ordered ZnS0.4Se0.6 (No. 44) / PBEsol / lowest optical phonon at the zone centre (negative if imaginary): 54.65 cm⁻¹ / mean lattice thermal conductivity at 300 K: 15.73 W/(m K) / mean lattice thermal conductivity at 300 K with a single isotope of each element: 16.36 W/(m K)
Rb2GeClBr3 (Immm) / PET-OMAD-S (machine-learned potential) / formation energy: -1.42 eV/atom
SnSc6Se5 (No. 12) / r2SCAN / resistivity times mean free path along worst axis: 17.5 ×10⁻¹⁶ Ω m²
PdHf6As2 (No. 157), neutral Hf interstitial, 27-atom cell, chemical potentials of the pure elements / HSE06 (remark: doubtful: it includes the strain energy of another functional's geometry) / formation energy: 4.18 eV